{"formula": "Pu₄AgO₁₂", "sg": "No. 12", "xc": "r²SCAN", "total spin magnetic moment with spin-orbit coupling [μB per formula unit]": 6.60}
{"formula": "SnInFe₂O₆", "sg": "No. 1", "xc": "r²SCAN+U", "total spin magnetic moment with spin-orbit coupling [μB per formula unit]": 1.00}
{"formula": "Ta₂CeK₃O₉", "sg": "No. 164", "xc": "r²SCAN", "total spin magnetic moment with spin-orbit coupling [μB per formula unit]": 1.00}
{"formula": "Sn₂GaY₆", "sg": "No. 189", "xc": "r²SCAN", "total spin magnetic moment with spin-orbit coupling [μB per formula unit]": 5.08}